r²SCAN gives the La-Mg-Co-Al compound LaMgCoAl$_2$ in P4/mmm, No. 123 a mean Bader charge (La) of 1.05 e, a mean Bader charge (Mg) of 1.40 e, a mean Bader charge (Co) of -4.07 e and a mean Bader charge (Al) of 0.81 e.

r2SCAN+U predicts that CaMo$_3$O(PO$_4$)$_3$ in P2$_1$/m, No. 11 has a mean Bader charge (Ca) of 1.70 e, a mean Bader charge (Mo) of 2.06 e, a mean Bader charge (P) of 3.88 e and a mean Bader charge (O) of -1.50 e.

r²SCAN predicts that the La-Ru compound La$_3$Ru in Pnma, No. 62 has a mean Bader charge (La) of 0.65 e and a mean Bader charge (Ru) of -1.96 e.

r²SCAN gives Tl2HfSi3O9 in P63/m a mean Bader charge (Tl) of 0.83 e, a mean Bader charge (Hf) of 2.83 e, a mean Bader charge (Si) of 3.33 e and a mean Bader charge (O) of -1.61 e.

r²SCAN gives CrNiRhIr in Pmm2 a mean Bader charge (Cr) of 0.99 e, a mean Bader charge (Ni) of 0.18 e, a mean Bader charge (Rh) of -0.45 e and a mean Bader charge (Ir) of -0.71 e.

r²SCAN gives KNaRhF6 in P312 a mean Bader charge (K) of 0.92 e, a mean Bader charge (Na) of 0.91 e, a mean Bader charge (Rh) of 2.02 e and a mean Bader charge (F) of -0.64 e.

r²SCAN gives Pd2Au5In4 in P2/m a mean Bader charge (Pd) of -0.49 e, a mean Bader charge (Au) of -0.43 e and a mean Bader charge (In) of 0.79 e.

r²SCAN gives perovskite SrOsO$_3$ in Pnma, No. 62 a mean Bader charge (Sr) of 1.63 e, a mean Bader charge (Os) of 1.98 e and a mean Bader charge (O) of -1.20 e.

r2SCAN+rVV10 gives Ra$_2$Ca$_2$Sb$_2$O in I4/mmm, No. 139 a mean Bader charge (Ra) of 1.31 e, a mean Bader charge (Ca) of 1.43 e, a mean Bader charge (Sb) of -1.97 e and a mean Bader charge (O) of -1.55 e.

r2SCAN+rVV10 gives the Cs-Zr-Bi compound Cs$_2$ZrBi$_2$ in Ibam, No. 72 a mean Bader charge (Cs) of 0.72 e, a mean Bader charge (Zr) of 1.44 e and a mean Bader charge (Bi) of -1.44 e.

r²SCAN predicts that Mg$_3$GeN in Pm$\bar{3}$m, No. 221 has a mean Bader charge (Mg) of 1.65 e, a mean Bader charge (Ge) of -2.40 e and a mean Bader charge (N) of -2.54 e.

r²SCAN gives the La-Ni-Ir compound La$_3$Ni$_2$Ir$_7$ in R$\bar{3}$m, No. 166 a mean Bader charge (La) of 1.55 e, a mean Bader charge (Ni) of 0.07 e and a mean Bader charge (Ir) of -0.69 e.

r²SCAN predicts that the V-Ru-Ir compound V$_2$RuIr in P2$_1$/m, No. 11 has a mean Bader charge (V) of 1.14 e, a mean Bader charge (Ru) of -0.87 e and a mean Bader charge (Ir) of -1.40 e.

r²SCAN predicts that the Ca-Ni-Sn compound Ca$_2$Ni$_3$Sn$_5$ in Ibam, No. 72 has a mean Bader charge (Ca) of 1.38 e, a mean Bader charge (Ni) of -0.57 e and a mean Bader charge (Sn) of -0.21 e.

r2SCAN+U+rVV10 gives MnSn$_2$I$_6$ (manganese tin iodide) in P$\bar{3}$1m, No. 162 a mean Bader charge (Mn) of 1.22 e, a mean Bader charge (Sn) of 0.97 e and a mean Bader charge (I) of -0.52 e.

r²SCAN predicts that the La-Co-Sn compound La$_6$Co$_{13}$Sn in I4/mcm, No. 140 has a mean Bader charge (La) of 1.06 e, a mean Bader charge (Co) of -0.33 e and a mean Bader charge (Sn) of -2.02 e.

r2SCAN+rVV10 predicts that NiPdNbTe$_3$ (nickel palladium niobium telluride) in P2$_1$/m, No. 11 has a mean Bader charge (Ni) of -0.23 e, a mean Bader charge (Pd) of -0.31 e, a mean Bader charge (Nb) of 1.31 e and a mean Bader charge (Te) of -0.26 e.

r2SCAN+rVV10 predicts that C$_{11}$H$_{14}$O$_5$ in P2$_1$, No. 4 has a mean Bader charge (C) of 0.35 e, a mean Bader charge (H) of 0.14 e and a mean Bader charge (O) of -1.18 e.

r²SCAN gives Pd12Pt3Au in P4/mmm a mean Bader charge (Pd) of 0.07 e, a mean Bader charge (Pt) of -0.22 e and a mean Bader charge (Au) of -0.17 e.

r²SCAN gives FeHf$_5$Te$_3$ (iron hafnium telluride) in Pnma, No. 62 a mean Bader charge (Fe) of -2.07 e, a mean Bader charge (Hf) of 1.09 e and a mean Bader charge (Te) of -1.12 e.

r²SCAN predicts that Hf$_3$GeB in Cmcm, No. 63 has a mean Bader charge (Hf) of 1.36 e, a mean Bader charge (Ge) of -1.85 e and a mean Bader charge (B) of -2.24 e.

r2SCAN+rVV10 gives SrIr in P63/mmc a mean Bader charge (Sr) of 1.03 e and a mean Bader charge (Ir) of -1.03 e.

r²SCAN gives Sr$_2$AuF$_6$ (strontium gold fluoride) in Cmce, No. 64 a mean Bader charge (Sr) of 1.73 e, a mean Bader charge (Au) of 1.18 e and a mean Bader charge (F) of -0.77 e.

r²SCAN predicts that ZnScInO$_4$ (zinc scandium indium oxide) in Imma, No. 74 has a mean Bader charge (Zn) of 1.34 e, a mean Bader charge (Sc) of 2.09 e, a mean Bader charge (In) of 1.91 e and a mean Bader charge (O) of -1.34 e.